Formula  Space group  Method  Result
lanthanum rhodium silicide LaRh₅Si₂  Immm  DFT (PBEsol)  unit cell volume (16 atoms) 251.8 Å³
Cd3 Se1 Te2  I4̄m2  DFT (PBEsol)  unit cell volume 385.7 Å³; number of atoms in the cell 12
indium gallium aluminum phosphide In₄GaAl₂P₇  R3m  PET-OMAD-S (machine-learned potential)  unit cell volume (hexagonal axes, 42 atoms) 972.9 Å³
C2 Mo1 N2 Ti3  C2  r2SCAN meta-GGA  unit cell volume 158.9 Å³; number of formula units Z 2
scandium aluminum nitride Sc₂AlN₃  P3̄m1  HSEsol  cell volume V 60.79 Å³; number of formula units Z 1
intermetallic TiAl₅  R3̄c  r2SCAN meta-GGA  unit cell volume (hexagonal axes, 36 atoms) 574.0 Å³
Ta2NbN3  P-6m2  DFT (PBEsol)  unit-cell volume (6 atoms) 63.92 Å³
intermetallic ZrCu₅  P6/mmm  DFT (PBEsol)  unit cell volume 80.43 Å³; number of atoms in the cell 6
rubidium cobalt chromium fluoride RbCoCrF₆  P312  DFT (PBEsol)  unit cell volume 145.0 Å³; number of formula units Z 1
Fe8N7  R-3m  r2SCAN meta-GGA  unit cell volume (hexagonal axes, 45 atoms) 487.8 Å³; volume per atom 10.84 Å³
HfTiN2  P4/mmm  DFT (PBE)  cell volume 43.34 Å³; number of formula units Z 1; volume per atom 10.84 Å³
V4Mn5O12  C2/c  DFT (PBEsol)  unit cell volume (84 atoms) 900.0 Å³; volume per atom 10.71 Å³
intermetallic AgCdSn  I4mm  HSE06 hybrid DFT  unit cell volume (Z = 2) 133.7 Å³
Cd1 Ge1 K2 O4  Pca2₁  r2SCAN+rVV10  volume of the conventional unit cell 1045 Å³; number of atoms in the cell 64; volume per atom 16.33 Å³
Pd6Ag5Sn  P2/m  r2SCAN meta-GGA  cell volume V (Z = 1) 195.2 Å³
copper bismuth telluride CuBiTe₃  Cmc2₁  DFT-LDA  volume of the conventional unit cell 620.8 Å³; number of formula units Z 4